First-principles data

Calculations on Nb3Si (I-4) with TM yield a DOS near E_F (about ±0.4 eV) of 0.805 states/eV per atom. Calculations on a neutral Ge vacancy (next to 1 Si and 3 Sn) in SnGe3Si (P1) (30-atom cell) with DFT-HSE06 yield a DOS near E_F (about ±0.4 eV) of 0.148 states/eV per atom. With DFT-PBEsol, we obtain for the Pt(Cu) defect (next to 10 Co and 2 Cu) in Co3Cu2 (Cm) (1 in every 12 substituted) a DOS near E_F (about ±0.4 eV) of 1.013 states/eV per atom, a DOS spin polarization near E_F of -61.75 %, a total magnetic moment per cell of 28.89 μB and a maximum site-projected spin moment of 1.665 μB. With DFT (LDA), we obtain for Cu substituting for Fe in FeRhNi2 (P4/mmm) (25% Cu) a DOS near E_F (about ±0.4 eV) of 1.315 states/eV per atom, a DOS spin polarization near E_F of -4.64 %, a total magnetic moment per cell of 13.48 μB and a maximum site-projected spin moment of 2.603 μB. With DFT-HSE06, we obtain for MgHg2Hf3Ti3Ag3 (Cmm2) (uniaxial strain ε = +0.5% along [010]) a DOS near E_F (about ±0.4 eV) of 0.353 states/eV per atom. With DFT-HSE06, we obtain for ScZn2 (P-62m) a DOS near E_F (about ±0.4 eV) of 0.378 states/eV per atom. With r2SCAN-L, we obtain for YPd5Si (P4/mmm) a DOS near E_F (about ±0.4 eV) of 0.176 states/eV per atom. With DFT (LDA), we obtain for Ti2Mo2S5Se3 (Cm) a DOS near E_F (about ±0.4 eV) of 0.609 states/eV per atom. Calculations on the neutral V(In) defect (next to 1 Ge and 5 S) in In4GeS3 (I4/mmm) (32-atom supercell) with DFT-HSE06 yield a DOS near E_F (about ±0.4 eV) of 0.177 states/eV per atom. Calculations on RuC2 (Immm) with DFT-PBEsol yield a DOS near E_F (about ±0.4 eV) of 0.311 states/eV per atom, a G_VRH of 173.3 GPa, a VRH-averaged elastic modulus E of 435.3 GPa, a max. Γ phonon freq. (computed cell) of 1347 cm^-1, a VRH Poisson's ratio of 0.256 and a polycrystalline P-wave velocity of 8.252 km/s. With optB88-vdW, we obtain for ZrTiNb4Mo6 (C2/m) a DOS near E_F (about ±0.4 eV) of 0.988 states/eV per atom. With DFT-PBEsol, we obtain for MgIn2 (Cmmm) a DOS near E_F (about ±0.4 eV) of 0.407 states/eV per atom, a max. Γ phonon freq. (computed cell) of 233.4 cm^-1, a ħω_p (directional average) of 9.580 eV and a direction-averaged ρλ of 7.789 10⁻¹⁶ Ω m². Calculations on Ta2TiO6 (P42/mnm) with DFT-r2SCAN yield a DOS near E_F (about ±0.4 eV) of 0.385 states/eV per atom, a DOS spin polarization near E_F of 46.03 % and a maximum site-projected spin moment of 0.944 μB. Calculations on Nb2V2Au3 (P3m1) with DFT-PBEsol (remark: not the ground state) yield a DOS near E_F (about ±0.4 eV) of 1.113 states/eV per atom, a DOS spin polarization near E_F of 5.83 %, a G_VRH of 52.04 GPa, a VRH-averaged elastic modulus E of 141.7 GPa, a max. Γ phonon freq. (computed cell) of 273.6 cm^-1 and a VRH Poisson's ratio of 0.361. With DFT-PBEsol, we obtain for the Zr(Hf) defect in HfCuSn (P63mc) (1 in every 12 substituted) a DOS near E_F (about ±0.4 eV) of 0.367 states/eV per atom. With DFT-r2SCAN, we obtain for InLiS (R-3m) (remark: doubtful: the average over energy may be far from the value at the Fermi level itself, and can even change the other way) a DOS near E_F (about ±0.4 eV) of 0.137 states/eV per atom.